* Zn2Si5P4H4 (space group I-42d): r2SCANh unit cell volume (60 atoms) 973.8 Å³
* GaSc2N3 (space group No. 59): PET-OMAD-S (machine-learned potential) cell volume V 126.9 Å³, number of atoms in the cell 12, volume per atom 10.58 Å³
* TiScN2 (space group No. 194): r²SCAN unit cell volume (8 atoms) 82.88 Å³
* Cd2PAt (space group No. 122): PET-MAD-S 1.6+D3(BJ) (machine-learned potential) unit cell volume (Z = 4) 521.4 Å³, volume per atom 32.59 Å³
* MgSc2CSn (space group No. 123): r²SCAN unit cell volume (Z = 1) 90.62 Å³
* BeB2O4 (space group No. 82): HSE06 unit cell volume (Z = 2) 96.32 Å³
* H-phase AlTi2C: r²SCAN volume of the unit cell (8 atoms) 110.8 Å³
* TiCu3O4 (space group No. 2): r2SCAN+U unit-cell volume (16 atoms) 184.2 Å³
* Ag3ScAs2O8 (space group No. 12): r²SCAN cell volume 375.5 Å³, number of atoms in the cell 28
* Nb2TiCN2 (space group No. 164): WC unit cell volume (Z = 1) 62.16 Å³, volume per atom 10.36 Å³
* Zr (space group No. 72): MACE-MPA-0 (machine-learned potential) volume of the unit cell (12 atoms) 281.5 Å³
* Tl2Ti2O7 (space group Fd-3m): HSE06 cell volume V 1024 Å³, number of formula units Z 8